Simulation summary

Q: What does an independent-particle absorption spectrum (r²SCAN+U+rVV10) give for RbMo3Br7 (Cc, no. 9)?
A: The photovoltaic efficiency limit for an absorber thickness of 30 nm is 3.7 %.